Simulation summary

compound & space group & system & functional & remark & result \\
\hline
Nb$_{2}$Rh$_{2}$GaSb & I$\bar{4}$2d, #122 & - & r2SCAN + SOC & The undoped crystal's own electrons and holes change the coefficient by 10 μV/K or more up to 10¹⁸ per cm³ at 600 K and up to 10¹⁹ at 900 K, and the second set's often at heavier doping and lower temperature too. Those values, of which some even have their sign reversed, hang on the gap, and on giving electrons and holes the same relaxation time. HSE06 gives these bands a gap of 0.91 eV & intrinsic Seebeck coefficient at 300 K with DOS scattering -605 uV/K; intrinsic Seebeck coefficient at 600 K with DOS scattering -299 uV/K; intrinsic Seebeck coefficient at 900 K with DOS scattering -234 uV/K \\
Ir (001)/BaO (001) (rock salt type) interface & - & - & r2SCAN+rVV10 & this method failed a lab check: a work of adhesion's change between two substrates & ideal work of separation 1.38 J/m2; interfacial work of adhesion (bounded above by 2γ of the metal) 1.38 J/m2; wetting angle 128 degrees \\
LaAu$_{3}$(CN)$_{6}$·3H$_{2}$O & P6$_{3}$/mcm, #193 & - & r2SCAN+rVV10 shifted to the HSE06 gap & - & theoretical offset of the absorption onset above the band gap 0.00 eV; photon energy at which the direct absorption coefficient reaches 10 μm⁻¹ 2.47 eV; α at 589 nm (direct transitions only) 0.00 per μm; ideal PCE at 0.5 μm absorber thickness (direct transitions only) 15.5 % \\
ZrRh$_{2}$Au & P4/mmm, #123 & - & DFT-r2SCAN & - & saturation magnetization 0.066 T; spin polarisation at the Fermi level -32 % \\
Sn$_{4}$Ge$_{7}$Si & P3m1, #156 & - & PET-OMat-S (machine-learned potential) & - & lowest optical-branch frequency at the BZ center (negative for an imaginary mode) 25.44 cm-1 \\
Sc$_{2}$HfTe$_{2}$ & I4/mmm, #139 & - & r2SCAN+rVV10 & - & ΔH$_{f}$ -0.88 eV/atom \\
MgNi$_{3}$Zn$_{2}$ & P4/mmm, #123 & - & DFT-r2SCAN & - & Ni 3d PDOS at E$_{F}$ (states/eV/Ni atom) 0.31; Zn 3d PDOS at E$_{F}$ (states/eV/Zn atom) 0.010 \\
LiBaB9O15 & R3c & - & DFT-r2SCAN & - & energy above the convex hull 0.0 meV per atom; cohesive energy of the solid 6.63 eV/atom; density 2.68 g/cm^3 \\
PbSi$_{2}$CGe$_{2}$ & Imm2, #44 & on the lattice of SnSi2CGe2 & PET-MAD-S 1.6 (machine-learned potential) & - & lowest optical-branch frequency at the BZ center (negative for an imaginary mode) 58.99 cm-1 \\
Sr$_{2}$CaAg$_{3}$Bi$_{4}$ & P$\bar{4}$m2, #115 & - & r2SCAN+rVV10 & - & Sr 4d PDOS at E$_{F}$ (states/eV/Sr atom) 0.095; Ca 3d PDOS at E$_{F}$ (states/eV/Ca atom) 0.040; Ag 4d PDOS at E$_{F}$ (states/eV/Ag atom) 0.026; Bi 6s PDOS at E$_{F}$ (states/eV/Bi atom) 0.025; Bi 6p PDOS at E$_{F}$ (states/eV/Bi atom) 0.20 \\
CaGa$_{2}$AlAs$_{3}$ & R3m, #160 & - & r2SCAN+rVV10 & - & magnetic moment 0.00 μB/atom \\
TaNb12Al3 & Pmmm & - & DFT-r2SCAN & - & cell volume per atom 17.6 Å³/atom \\